Calculated properties

In2Se in P-3m1, No. 164 was studied in r²SCAN+rVV10, where its formation energy equals -0.39 eV/atom.

Within r²SCAN+rVV10, a random alloy of CuAlTe1.5Se0.5 in I-42d is found to have a formation energy of -0.47 eV/atom.

Sc2O2Se in P-3m1, No. 164 was studied in hybrid DFT (HSE06), where its formation energy equals -3.14 eV/atom.

Within DFT (r2SCAN), In17PaMo2TcO36 in P1, No. 1 is found to have a formation energy of -1.96 eV/atom.

ScPdAs in Pnma, No. 62 was studied in DFT-PBEsol, where its formation energy equals -1.18 eV/atom.

C9H9CrNO7 in Cc, No. 9 was studied in r²SCAN+rVV10, where its formation energy equals -0.55 eV/atom.

Within hybrid DFT (HSE06), CuSi2N3 in Cmc21, No. 36 is found to have a formation energy of -0.82 eV/atom.

Bi3InS6 in R3m, No. 160 was studied in r²SCAN+D3(BJ), where its formation energy equals -0.55 eV/atom.

NiIr in I41/amd, No. 141 was studied in DFT (r2SCAN), where its formation energy equals -0.02 eV/atom.

delafossite AuAlO2 in R-3m, No. 166 was studied in DFT (r2SCAN), where its formation energy equals -2.08 eV/atom.

Within DFT-PBEsol, Co4Ni3 in I4/mmm, No. 139 is found to have a formation energy of 0.00 eV/atom.

As2Te5 in C2/m was studied in r²SCAN+D3(BJ) (remark: doubtful: it includes the strain energy of another functional's geometry), where its formation energy equals 0.06 eV/atom.

Within WC, SrPtPb in P213, No. 198 (remark: doubtful: it includes the strain energy of another functional's geometry) is found to have a formation energy of -0.55 eV/atom.

Within DFT (r2SCAN), La4Sn in Imma, No. 74 is found to have a formation energy of -0.38 eV/atom.

LuInSe2 in R3m, No. 160 was studied in SCAN (remark: doubtful: it includes the strain energy of another functional's geometry), where its formation energy equals -1.37 eV/atom.

Mg6AsPN2 in Imm2 was studied in r²SCAN+rVV10, where its formation energy equals -0.92 eV/atom.